Crystal; Symmetry; Case; Theory; Remark; Result; lab value
Sm3NpN4; P2/c; -; r2SCAN meta-GGA; -; "density of states at the Fermi energy 0.28 per eV per atom; band-structure Sommerfeld coefficient γ_band 5.28 mJ/(mol K²); mass per unit volume 9.80 g/cm³; net non-4f magnetic moment 0.00 μB per formula unit"; -
Pd6Te5S; R32; -; PBEsol+DMFT; -; linear specific heat coefficient γ 13.72 mJ/(mol K²); -
orthorhombic CrB; -; -; PBEsol+DMFT; -; linear specific heat coefficient γ 4.084 mJ/(mol K²); -
Sc4SiAsS2; P2/m; -; r2SCAN meta-GGA; -; "ΔE_hull 26 meV atom⁻¹; energy of cohesion 5.36 eV per atom; density of states at the Fermi energy 0.23 per eV per atom; band-structure Sommerfeld coefficient γ_band 4.40 mJ/(mol K²); mass per unit volume 3.75 g/cm³"; -
Ta2VRh5; Pbam; -; r2SCAN meta-GGA; -; "ΔE_hull 13 meV atom⁻¹; energy of cohesion 6.55 eV per atom; density of states at the Fermi energy 0.47 per eV per atom; band-structure Sommerfeld coefficient γ_band 8.88 mJ/(mol K²); mass per unit volume 13.17 g/cm³; formation enthalpy with spin-orbit coupling -0.582 eV per atom"; -
PrMg2Ni9; R-3m; -; r2SCAN meta-GGA; -; "ΔE_hull 4 meV atom⁻¹; density of states at the Fermi energy 0.68 per eV per atom; band-structure Sommerfeld coefficient γ_band 19.1 mJ/(mol K²); mass per unit volume 7.45 g/cm³; net non-4f magnetic moment 3.24 μB per formula unit"; -
La3Fe2O3P2; I4/mmm; +1.5% shear strain between [100] and [001]; PBEsol+DMFT; -; linear specific heat coefficient γ 14.38 mJ/(mol K²); -
K3MgIr2O9; P6_3/mmc; -; r2SCAN meta-GGA; -; "ΔE_hull 0.0 meV atom⁻¹; energy of cohesion 4.37 eV per atom; density of states at the Fermi energy 0.19 per eV per atom; band-structure Sommerfeld coefficient γ_band 6.8 mJ/(mol K²); mass per unit volume 5.59 g/cm³; formation enthalpy with spin-orbit coupling -1.441 eV per atom"; -
ScIr2Al2; P4/mbm; -; r2SCAN meta-GGA; -; "ΔE_hull 113 meV atom⁻¹; energy of cohesion 6.03 eV per atom; density of states at the Fermi energy 0.44 per eV per atom; band-structure Sommerfeld coefficient γ_band 5.15 mJ/(mol K²); mass per unit volume 10.49 g/cm³; formation enthalpy with spin-orbit coupling -0.919 eV per atom"; -
VWMo2Si8; Pmmm; -; PBEsol+DMFT; -; linear specific heat coefficient γ 10.14 mJ/(mol K²); -
IrAl3; P6_3/mmc; -; r2SCAN meta-GGA; -; "ΔE_hull 0.0 meV atom⁻¹; energy of cohesion 5.22 eV per atom; density of states at the Fermi energy 0.22 per eV per atom; band-structure Sommerfeld coefficient γ_band 2.08 mJ/(mol K²); mass per unit volume 7.42 g/cm³; formation enthalpy with spin-orbit coupling -0.735 eV per atom"; -
Ca3Au4Al4; I-43m; -; r2SCAN meta-GGA; -; "ΔE_hull 52 meV atom⁻¹; energy of cohesion 3.80 eV per atom; density of states at the Fermi energy 0.67 per eV per atom; band-structure Sommerfeld coefficient γ_band 17.3 mJ/(mol K²); mass per unit volume 6.98 g/cm³; formation enthalpy with spin-orbit coupling -0.713 eV per atom"; -
Y6ZrS8; Fm-3m; -; r2SCAN meta-GGA; -; "ΔE_hull 40 meV atom⁻¹; energy of cohesion 5.85 eV per atom; density of states at the Fermi energy 0.43 per eV per atom; band-structure Sommerfeld coefficient γ_band 15.3 mJ/(mol K²); mass per unit volume 4.45 g/cm³"; -
Hg3BeSe4; I-42m; -; r2SCAN, harmonic, at constant volume; -; molar heat capacity at constant volume at 298 K (harmonic, r²SCAN) 187.2 J/(mol K); -
Heusler MgNi2In; Fm-3m; -; r2SCAN meta-GGA; -; "ΔE_hull 15 meV atom⁻¹; energy of cohesion 3.54 eV per atom; density of states at the Fermi energy 0.57 per eV per atom; band-structure Sommerfeld coefficient γ_band 5.36 mJ/(mol K²); mass per unit volume 7.44 g/cm³"; -
Ti4CoPd; P4/mmm; -; PBEsol+DMFT; -; linear specific heat coefficient γ 19.056 mJ/(mol K²); -
AgSn2Sb3; Cc; -; r2SCAN+rVV10; -; "ΔE_hull 73 meV atom⁻¹; energy of cohesion 3.02 eV per atom; density of states at the Fermi energy 0.05 per eV per atom; band-structure Sommerfeld coefficient γ_band 0.78 mJ/(mol K²); mass per unit volume 5.86 g/cm³; formation enthalpy with spin-orbit coupling 0.064 eV per atom"; -
ScHfCoZn; P4mm; -; PBEsol+DMFT; -; linear specific heat coefficient γ 10.576 mJ/(mol K²); -
MgYCu2; Fm-3m; -; r2SCAN meta-GGA; -; "α_V/3 (300 K) 15.97 ppm/K; average Grüneisen parameter at 300 K 1.622; Cp (300 K) 99.52 J/(mol K); S_298.15 154.72 J/(mol K)"; -
Li2MgPt2Si2; R-3m; -; r2SCAN meta-GGA; -; "ΔE_hull 11 meV atom⁻¹; energy of cohesion 4.39 eV per atom; density of states at the Fermi energy 0.26 per eV per atom; band-structure Sommerfeld coefficient γ_band 4.20 mJ/(mol K²); mass per unit volume 7.61 g/cm³; formation enthalpy with spin-orbit coupling -0.722 eV per atom"; -
La2NiAl4Ge2; I4/mmm; -; r2SCAN meta-GGA; -; "ΔE_hull 46 meV atom⁻¹; energy of cohesion 4.52 eV per atom; density of states at the Fermi energy 0.43 per eV per atom; band-structure Sommerfeld coefficient γ_band 9.27 mJ/(mol K²); mass per unit volume 5.41 g/cm³"; -
Ti2TaSn; Cmcm; -; r2SCAN meta-GGA; -; "ΔE_hull 0.0 meV atom⁻¹; energy of cohesion 5.45 eV per atom; density of states at the Fermi energy 0.86 per eV per atom; band-structure Sommerfeld coefficient γ_band 8.08 mJ/(mol K²); mass per unit volume 9.17 g/cm³; formation enthalpy with spin-orbit coupling -0.297 eV per atom"; -
Sr6MgCu; Amm2; -; r2SCAN meta-GGA; -; "ΔE_hull 82 meV atom⁻¹; energy of cohesion 2.00 eV per atom; density of states at the Fermi energy 0.89 per eV per atom; band-structure Sommerfeld coefficient γ_band 16.88 mJ/(mol K²); mass per unit volume 2.77 g/cm³"; -
TmPdGe; Imm2; -; r2SCAN meta-GGA; -; "ΔE_hull 0.0 meV atom⁻¹; density of states at the Fermi energy 0.34 per eV per atom; band-structure Sommerfeld coefficient γ_band 2.40 mJ/(mol K²); mass per unit volume 10.29 g/cm³"; -
Ti8Sn; I4/mmm; -; PBEsol+DMFT; -; linear specific heat coefficient γ 35.478 mJ/(mol K²); -
Na3ScPa2Te6; C2/m; -; r2SCAN+rVV10; -; "ΔE_hull 28 meV atom⁻¹; energy of cohesion 4.19 eV per atom; density of states at the Fermi energy 0.55 per eV per atom; band-structure Sommerfeld coefficient γ_band 15.5 mJ/(mol K²); mass per unit volume 6.10 g/cm³; formation enthalpy with spin-orbit coupling -1.156 eV per atom"; -
Cu2ZnSiTe2Se2; Fmm2; -; r2SCAN meta-GGA; -; "C_v(50 K) 72.8 J/(mol K); C_v(100 K) 133.6 J/(mol K); C_v(200 K) 176.0 J/(mol K); C_v(298 K) 188.0 J/(mol K); C_v(600 K) 196.8 J/(mol K); C_v(1000 K) 198.4 J/(mol K)"; -
Cs3Ag2Cl2F5; I4/mmm; -; r2SCAN meta-GGA; -; "ΔE_hull 40 meV atom⁻¹; energy of cohesion 3.21 eV per atom; density of states at the Fermi energy 0.15 per eV per atom; band-structure Sommerfeld coefficient γ_band 4.2 mJ/(mol K²); mass per unit volume 4.84 g/cm³"; -
Sc2PtSn; P2_1/m; -; r2SCAN meta-GGA; -; "ΔE_hull 0.0 meV atom⁻¹; energy of cohesion 5.29 eV per atom; density of states at the Fermi energy 0.19 per eV per atom; band-structure Sommerfeld coefficient γ_band 1.76 mJ/(mol K²); mass per unit volume 8.06 g/cm³; formation enthalpy with spin-orbit coupling -1.036 eV per atom"; -
Ca3Cu7Ge4; Imm2; -; r2SCAN meta-GGA; -; "ΔE_hull 62 meV atom⁻¹; energy of cohesion 3.81 eV per atom; density of states at the Fermi energy 0.27 per eV per atom; band-structure Sommerfeld coefficient γ_band 8.8 mJ/(mol K²); mass per unit volume 6.12 g/cm³"; -
NbO2; P-1; -; r2SCAN meta-GGA; -; "C_v(50 K) 6.6 J/(mol K); C_v(100 K) 20.7 J/(mol K); C_v(200 K) 44.1 J/(mol K); C_v(298 K) 56.7 J/(mol K); C_v(600 K) 69.3 J/(mol K); C_v(1000 K) 72.9 J/(mol K)"; NbO2 (I41/a): heat capacity = 57.5 J/(mol K) (298 K)
a-Ge-Te-In (30 at.% Te and 20 at.% In, balance Ge); -; -; r2SCAN+rVV10; a learned potential made the glass; "phonon contribution to the entropy at 300 K 5.16 k_B per atom; zero-point energy per atom 23.6 meV atom⁻¹"; -